Formula; Space group; Method; Remark; Result
In4GeSe4; Pa-3, no. 205; r²SCAN+rVV10; -; cell volume (Z = 8) 1984 Å³
RhFeZrHf; F-43m, no. 216; r2SCAN; -; volume of the unit cell (16 atoms) 270.1 Å³
Mg4CdO5; I-4m2, no. 119; SCAN; -; "unit cell volume 251.2 Å³; number of atoms in the cell 20"
wurtzite CdTe; P63mc; PBE+D3; -; "cell volume 137.8 Å³; number of atoms in the cell 4"
hexagonal CsVCl3; P63/mmc; PBEsol; doubtful; "conventional cell volume 255.0 Å³; number of formula units Z 2"
Zn10Si9P16Te4; I-4, no. 82; r²SCANh; -; "volume of the unit cell 1593 Å³; number of formula units Z 2; volume per atom 20.42 Å³"
AlAu2Na; P6_3/mmc, no. 194; r2SCAN; -; "volume of the unit cell 153.0 Å³; number of formula units Z 2"
Al2NP; P-4m2, no. 115; HSE06; -; "unit cell volume (8 atoms) 117.1 Å³; volume per atom 14.63 Å³"
Si2S5; P1, no. 1; r²SCAN+rVV10; -; unit cell volume (42 atoms) 1053 Å³
Zr4ScP5; I4/mmm, no. 139; r2SCAN; -; unit cell volume (Z = 2) 370.8 Å³
Y3MnAl3Ge2; P-62m; MACE-MPA-0 (machine-learned potential); -; "unit cell volume 179.3 Å³; number of atoms in the cell 9"
ZnMgS2; P-4m2, no. 115; LDA; -; "unit cell volume 81.98 Å³; number of formula units Z 1; volume per atom 20.50 Å³"
wurtzite AlAs; P63mc; SevenNet-l3i5 (machine-learned potential); -; unit-cell volume (Z = 2) 94.18 Å³
Sn2Si; P-3m1, no. 164; PBEsol; -; "unit cell volume 176.7 Å³; number of formula units Z 2; volume per atom 29.44 Å³"
Sn4Sb2Te5Se3; P1, no. 1; PBEsol; -; "unit cell volume 435.3 Å³; number of formula units Z 1"
In3Se; R-3m; PBEsol; -; "unit cell volume (hexagonal axes) 310.5 Å³; number of formula units Z 3"
Be2GePbP4; I-4; PBEsol; -; "volume of the unit cell 301.0 Å³; number of atoms in the cell 16"
ZnPt3CaSr; R3m, no. 160; WC; -; "volume of the conventional unit cell (hexagonal axes) 340.1 Å³; number of formula units Z 3"
Al4Ga3ZnCa2; P-4m2, no. 115; HISS; -; "unit-cell volume (Z = 1) 198.8 Å³; volume per atom 19.88 Å³"
NbLa2KO6; C2/m, no. 12; PBEsol; -; "unit cell volume (40 atoms) 617.7 Å³; volume per atom 15.44 Å³"
Fe3Ge; Pm-3n, no. 223; HSE06; -; cell volume (8 atoms) 102.3 Å³
K3B6O10Br; R3m, no. 160; LDA; -; "volume of the unit cell (hexagonal axes) 748.8 Å³; number of formula units Z 3; volume per atom 12.48 Å³"
InMnY; Imma, no. 74; r2SCAN; -; "conventional cell volume 272.0 Å³; number of atoms in the cell 12"
SrMnO6S; P-1, no. 2; r²SCAN+U; -; "conventional cell volume (72 atoms) 910.8 Å³; volume per atom 12.65 Å³"